Simulation summary

Calculations on CaSrSi (F-43m) with DFT (PBEsol) yield an electron effective mass m* of 0.46 m_e. Calculations on V4CrMnO12 (P1) with r2SCAN+U yield an electron effective mass m* of 13.00 m_e. With r2SCAN+rVV10, we obtain for C10H12N2O (P-1) an electron effective mass m* of 3.80 m_e. Calculations on Sn2CoI6 (C2/m) with r2SCAN+rVV10 yield an electron effective mass m* of 4.13 m_e. Calculations on ZrK2Se2S (C2/c) with r2SCAN+rVV10 yield an electron effective mass m* of 1.10 m_e. Calculations on La3SbO7 (Cmcm) with r2SCAN meta-GGA yield an electron effective mass m* of 0.65 m_e. With r2SCAN+U, we obtain for K3Sc3MoO8 (C2/m) an electron effective mass m* of 3.30 m_e. With r2SCAN+rVV10, we obtain for YCe2Tl3S6 (C2/m) an electron effective mass m* of 7.40 m_e. With r2SCAN+rVV10, we obtain for PuK2Br2Cl4 (C2/m) an electron effective mass m* of 26.00 m_e. Calculations on Föppl-structure LiO (+1.5% uniaxial strain along [1-100]) with DFT (PBEsol) yield an electron effective mass m* of 0.90 m_e. Calculations on HgFr2Cl2F2 (I4/mmm) with r2SCAN+rVV10 yield an electron effective mass m* of 0.52 m_e. Calculations on Cd3CaO4 (Pm-3m) with r2SCAN meta-GGA yield an electron effective mass m* of 0.18 m_e. Calculations on Ni2FeTi3P6O24 (R3) with r2SCAN+U yield an electron effective mass m* of 40.00 m_e. Calculations on SnSc2Te4 (R-3m) with r2SCAN+rVV10 yield an electron effective mass m* of 1.07 m_e. With HSE06 hybrid DFT, we obtain for ordered TcAs1.5P2.5 (P1) an electron effective mass m* of 0.52 m_e. With rMS-RPBEl, we obtain for LiCuGa2Se2S2 (C2) an electron effective mass m* of 0.20 m_e. Calculations on MnRbI3 (P-1) with r2SCAN+U+rVV10 yield an electron effective mass m* of 20.00 m_e. Calculations on SnPb2S2Te (P3m1) with r2SCAN meta-GGA yield an electron effective mass m* of 0.15 m_e. Calculations on RaHI (P4/nmm) with r2SCAN+rVV10 yield an electron effective mass m* of 0.46 m_e. Calculations on Pb2HgO2(SO4) (P-1) with r2SCAN+rVV10 yield an electron effective mass m* of 0.75 m_e. Calculations on Ba3O6As (Cmc21) with r2SCAN meta-GGA yield an electron effective mass m* of 1.10 m_e. With r2SCAN+rVV10, we obtain for Fe2FrS3 (Cmcm) an electron effective mass m* of 18.00 m_e. With DFT (PBEsol), we obtain for AlGa2PAs2 (Imm2) an electron effective mass m* of 0.09 m_e. Calculations on Zn2CdMgSe4 (Cm) with DFT-LDA yield an electron effective mass m* of 0.08 m_e.